Calculated properties

CeCoFe2O6 (Pnn2) | r²SCAN+U | net magnetization 0.29 T